Simulation summary

monoclinic LuRuO4 in C2/c by r²SCAN -> net spin moment 0.0 μB/atom
BaSeF in P21/c by r²SCAN+rVV10 -> net spin moment 0.0 μB/atom
RbSrBr3 in Pnma by GGA-PBE -> net spin moment 0.0 μB/atom
monoclinic uranyl metaborate (UB2O6) in Cm by r²SCAN+rVV10 -> net spin moment 0.0 μB/atom